Formula  Symmetry  Case  Functional  Remark  Result  measured
SiO2  C2  -  HSE06+BSE  -  binding energy of the first direct exciton 1.601 eV; real part of the complex refractive index at 589 nm with excitonic effects 1.494  SiO2 (amorphous): refractive index = 1.46 (infrared); SiO2 (α-quartz, P3121): exciton binding energy = 0.6 eV (single crystal, approximate, absorption edge minus first exciton peak)
PaHSeI  #160  -  r2SCAN+rVV10  -  V_zz(H) -0.43 ×10²¹ V/m²; asymmetry parameter η of the H EFG tensor 0.00; magnitude of the H quadrupole coupling constant 0.030 MHz; highest NQR transition frequency for H 0.022 MHz; V_zz(Se) 3.05 ×10²¹ V/m²; asymmetry parameter η of the Se EFG tensor 0.00  -
Ba3PdAu3  Imm2  -  r²SCAN  -  σ_abs/V for a small spherical nanoparticle in water at λ = 400–700 nm 23 μm²/μm³; σ_abs/V for a small spherical nanoparticle in water at λ = 700–1350 nm 11 μm²/μm³  -
BiYO3/LaLuO3 heterostructure on BiYO3(001)  -  -  a dielectric-dependent hybrid with spin–orbit coupling  -  valence band offset E_v(BiYO3) − E_v(LaLuO3) 0.560 eV; theoretical energy gap of BiYO3 3.640 eV; theoretical energy gap of LaLuO3 6.497 eV  -
CuAlSe0.5S1.5  #122  disordered solid solution  HSE06  -  theoretical band gap E_g 2.9 eV  -
As2S5  #43  -  HSE06  -  theoretical band gap E_g 3.1 eV  As2S5 (amorphous): optical gap = 2.2 eV (optical absorption edge)
YHfNi2Al4  #38  -  r²SCAN  -  elastic stiffness C11 192 GPa; elastic stiffness C12 107 GPa; elastic stiffness C13 64.0 GPa; elastic stiffness C22 221 GPa; elastic stiffness C23 66.2 GPa; elastic stiffness C33 208 GPa  -
AcSCl  F-43m  +0.5% biaxial strain in the (111) plane  HSE12  -  theoretical direct band gap 5.152 eV; energy difference ΔE with respect to the unstrained lattice 0.274 meV/atom; average in-plane normal stress (+ tensile, − compressive) 0.376 GPa  -
CuCd2GaS4  Cm  (010) surface  r²SCAN  -  γ_surf 0.3 J/m^2  -
TiSTe  #164  -1.5% biaxial strain in the (0001) plane  r2SCAN+rVV10  -  wavenumber of the lowest-lying optical phonon at the Brillouin zone centre (negative if imaginary) 32.93 cm⁻¹  -
BeTiN2(100) slab  #33  -  r²SCAN  -  γ_surf 1.7 J/m^2  -
HgSnBiAs  #24  -  r²SCAN  -  mean Bi–neighbor distance (4 nearest neighbors) 2.911 Å  -
interface between Ti5Si3 and diamond(111)  -  -  r2SCAN with HSE06 band edges  this method failed its lab check  n-type SBH 4.14 eV; p-type SBH 1.16 eV  -
FrSbCl4  #12  -  r2SCAN+rVV10  -  E(VB) − E(VB−1) 0.03 eV  -
Sc4Co2PtZn  R-3m  -  r²SCAN  -  per-atom electron population of the occupied Zn(3d) states 9.9; band center ε_3d − E_F of occupied Zn states -7.24 eV  -
BaSr2O3  Immm  interstitial O  r2SCAN with HSE06 band edges  further charges may be stable  emission bandwidth at 300 K for hole capture by a center of charge -2 0.62 eV  -
In4N2AsSb  #25  -  BEEF-vdW  -  mean atomic volume 24 Å^3/atom  -
GdOS  #64  -  r²SCAN  -  mean atomic volume 17 Å^3/atom  -
SrCuSn2  Cmcm  -  r²SCAN  metallic, and in good metals electrons carry most of the heat  electronic thermal conductivity from the Wiedemann–Franz law at 300 K 31 W/(m K); Pugh's ratio B/G 1.89; longitudinal sound velocity 3.84 km s⁻¹; S-wave velocity V_S 2.14 km s⁻¹; Debye velocity 2.38 km s⁻¹; Debye temp. 241 K; minimum lattice thermal conductivity κ_min 0.52 W/(m K)  -
MgMn5O7F  R3m  -  r2SCAN+U  -  electron effective mass in the ab plane 2.0 m_0; effective electron mass in the c direction 48 m_0  -
CdHf3N4  Pm-3m  -  PBEsol  -  wavenumber of the lowest-lying optical phonon at the Brillouin zone centre (negative if imaginary) 107.7 cm⁻¹  -
CdZn4S2Te3  #8  -  Stillinger-Weber (force field)  -  shear modulus (VRH average) 29.92 GPa; aggregate Young's modulus Y (VRH) 79.09 GPa; VRH Poisson's ratio 0.322; aggregate compressional wave velocity V_P 4.639 km s⁻¹; v_t (polycrystal) 2.379 km s⁻¹; Debye temperature Θ_D from the average sound velocity 268.6 K  -
Hf4FeAl  #124  -  r²SCAN  -  theoretical E_gap with SO coupling 0.00 eV  -
LaZr2Co9  #166  -  r²SCAN  -  formation energy -0.1 eV atom⁻¹  -